compound, space group, method, result
tetragonal Zn₂Be₃Te₅, I-4m2, r²SCAN, unit cell volume 498.9 Å³; number of formula units Z 2; volume per atom 24.94 Å³
triclinic pyridine iodine monochloride, P-1, r2SCAN+rVV10, unit cell volume (26 atoms) 357.8 Å³
orthorhombic BaZn₂O₃, Immm, GGA-PBEsol, cell volume V 157.5 Å³; number of formula units Z 2; volume per atom 13.13 Å³
rhombohedral In₂Ti₈N₉, R-3m, r²SCAN, volume of the conventional unit cell (hexagonal axes) 629.9 Å³; number of formula units Z 3; volume per atom 11.05 Å³
orthorhombic RbTi₂O₂F₅, Pmmm, r²SCAN, unit cell volume (Z = 1) 149.0 Å³
cubic aluminum nitride, F-43m, r2SCANh, volume of the conventional unit cell (8 atoms) 82.88 Å³
tetragonal MgZnSi₂Sb₄, I-4, HSE, cell volume V 461.6 Å³; number of formula units Z 2
orthorhombic PbCu₂SiS₄, Ama2, r2SCAN+rVV10, conventional cell volume (Z = 4) 633.3 Å³; volume per atom 19.79 Å³
tetragonal ZnBeTe₂, I-42d, HSEsol, volume of the unit cell (16 atoms) 395.8 Å³; volume per atom 24.74 Å³
tetragonal Zn₅Se₂Te₃, I-4m2, PET-OMAD-S+D3(BJ) (machine-learned potential), unit cell volume 496.0 Å³; number of atoms in the cell 20
monoclinic Sn₇Ge₆PbSi₂, Pm, GFN1-xTB (tight binding), conventional cell volume (Z = 1) 457.7 Å³
In2Al2P3Sb, Pmm2, r²SCAN, conventional cell volume 200.6 Å³; number of formula units Z 1; volume per atom 25.07 Å³
tetragonal CsLi₂I₃, P-4m2, AM05, volume of the conventional unit cell (6 atoms) 234.0 Å³; volume per atom 38.99 Å³
cubic Cs₂TlAgBr₆, Fm-3m, PBE+D3, cell volume (40 atoms) 1381 Å³
rhombohedral SrCaBr₄, R-3m, GGA-PBE, unit cell volume (hexagonal axes) 586.0 Å³; number of atoms in the cell 18
HfTi2C3, P-3m1, r²SCAN, unit cell volume (Z = 1) 65.63 Å³
cubic AgZnSn, F-43m, HSE, unit cell volume (12 atoms) 261.5 Å³
trigonal TlPbNpCl₆, P-31c, r2SCAN+rVV10, cell volume V 601.9 Å³; number of formula units Z 2
ilmenite sodium antimonate, -, PET-OMAD-S (machine-learned potential), "cell volume V (hexagonal axes, Z = 6) 397.5 Å³"
Bi2In2Sb2Te9, C2/m, r2SCAN+D3(BJ), conventional cell volume (Z = 2) 993.3 Å³
monoclinic Ti₃Ta₂C₄, C2/m, r²SCAN, cell volume 208.1 Å³; number of atoms in the cell 18
L12 Fe₃Pt, Pm-3m, "PET-OMat (a learned potential that was trained on PBE), at its own relaxed structure and not DFT's", conventional cell volume (4 atoms) 52.24 Å³
monoclinic Mg₂Ag₈Sb, C2/m, r²SCAN, volume of the unit cell 400.8 Å³; number of formula units Z 2
tetragonal DyFe₂B₂, I4/mmm, r²SCAN, volume of the conventional unit cell 118.1 Å³; number of formula units Z 2
trigonal CrMnBi₂, P-3m1, PET-OMat-S (machine-learned potential), volume of the conventional unit cell 93.32 Å³; number of atoms in the cell 4
MnCu4In, F-43m, GGA-PBEsol, volume of the unit cell (24 atoms) 321.8 Å³
triclinic Mg₄CoV₃P₁₆O₄₈, P1, r2SCAN+U, cell volume (72 atoms) 864.7 Å³
Mg2RhGa, P63/mmc, r2SCAN+rVV10, unit cell volume 138.5 Å³; number of formula units Z 2
tetragonal Mg₆CdZnO₈, P4/mmm, r²SCAN, volume of the unit cell 160.0 Å³; number of atoms in the cell 16
triclinic Fe₃GaS₆, P1, r2SCAN+rVV10, cell volume (Z = 1) 210.8 Å³; volume per atom 21.08 Å³
tetragonal LaPdZnGe₂, I-4m2, r²SCAN, volume of the unit cell (10 atoms) 193.4 Å³; volume per atom 19.34 Å³
hexagonal TaOsBe, P-62m, r²SCAN, conventional cell volume (9 atoms) 117.3 Å³